{"formula": "LaIr2GeAs", "sg": "P4/nmm", "xc": "DFT-r2SCAN", "mean La Bader volume [Å^3]": 20.2, "mean Ir Bader volume [Å^3]": 21.4, "mean Ge Bader volume [Å^3]": 15.1, "mean As Bader volume [Å^3]": 15.7}
{"formula": "AuGeSe3", "sg": "C2/m", "xc": "r²SCAN+rVV10", "mean Au Bader volume [Å^3]": 22.6, "mean Ge Bader volume [Å^3]": 16.3, "mean Se Bader volume [Å^3]": 29.1}
{"formula": "HfBeCs₂Te₄", "sg": "Fddd", "xc": "r²SCAN+rVV10", "mean Cs Bader volume [Å^3]": 41.7, "mean Be Bader volume [Å^3]": 3.4, "mean Hf Bader volume [Å^3]": 17.5, "mean Te Bader volume [Å^3]": 54.0}
{"formula": "Ir₅Rh", "sg": "P4/mmm", "xc": "DFT-r2SCAN", "mean Rh Bader volume [Å^3]": 13.2, "mean Ir Bader volume [Å^3]": 14.3}
{"formula": "Ag₂NaBr₄", "sg": "Imma", "xc": "r²SCAN+rVV10", "mean Na Bader volume [Å^3]": 9.0, "mean Ag Bader volume [Å^3]": 18.9, "mean Br Bader volume [Å^3]": 32.5}
{"formula": "BeCsSbTe₃", "sg": "P2₁/m", "xc": "r²SCAN+rVV10", "mean Cs Bader volume [Å^3]": 39.2, "mean Be Bader volume [Å^3]": 3.4, "mean Sb Bader volume [Å^3]": 24.6, "mean Te Bader volume [Å^3]": 46.5}
{"formula": "MoCrCo", "sg": "Imma", "xc": "DFT-r2SCAN", "mean Mo Bader volume [Å^3]": 15.0, "mean Cr Bader volume [Å^3]": 10.5, "mean Co Bader volume [Å^3]": 11.9}
{"formula": "Mg₂LaCa₃", "sg": "Pmc2₁", "xc": "DFT-r2SCAN", "mean Ca Bader volume [Å^3]": 20.5, "mean La Bader volume [Å^3]": 41.1, "mean Mg Bader volume [Å^3]": 53.4}
{"formula": "MgSc₂YN", "sg": "P4/mmm", "xc": "DFT-r2SCAN", "mean Y Bader volume [Å^3]": 19.5, "mean Sc Bader volume [Å^3]": 16.2, "mean Mg Bader volume [Å^3]": 31.5, "mean N Bader volume [Å^3]": 16.4}
{"formula": "AlCuBr₃Cl", "sg": "P1", "xc": "r²SCAN+rVV10", "mean Cu Bader volume [Å^3]": 15.5, "mean Al Bader volume [Å^3]": 5.2, "mean Br Bader volume [Å^3]": 36.1, "mean Cl Bader volume [Å^3]": 31.4}
{"formula": "Pt3B", "sg": "Imm2", "xc": "DFT-r2SCAN", "mean Pt Bader volume [Å^3]": 16.2, "mean B Bader volume [Å^3]": 5.4}
{"formula": "Pt₃PdSi₄", "sg": "Pm", "xc": "DFT-r2SCAN", "mean Pd Bader volume [Å^3]": 16.5, "mean Pt Bader volume [Å^3]": 19.8, "mean Si Bader volume [Å^3]": 11.0}
{"formula": "AlAu₂Ca", "sg": "Pnma", "xc": "DFT-r2SCAN", "mean Ca Bader volume [Å^3]": 13.7, "mean Au Bader volume [Å^3]": 29.6, "mean Al Bader volume [Å^3]": 8.9}
{"formula": "C₃₆H₃₀O₆", "sg": "P-1", "xc": "r²SCAN+rVV10", "mean C Bader volume [Å^3]": 10.4, "mean H Bader volume [Å^3]": 7.1, "mean O Bader volume [Å^3]": 13.9}
{"formula": "ZnRh₅Fe₂B₂", "sg": "P4/mbm", "xc": "DFT-r2SCAN", "mean Fe Bader volume [Å^3]": 10.9, "mean Rh Bader volume [Å^3]": 15.3, "mean Zn Bader volume [Å^3]": 10.5, "mean B Bader volume [Å^3]": 6.4}
{"formula": "Sr4In5Ge2", "sg": "P2/m", "xc": "DFT-r2SCAN", "mean Sr Bader volume [Å^3]": 22.0, "mean In Bader volume [Å^3]": 37.2, "mean Ge Bader volume [Å^3]": 31.8}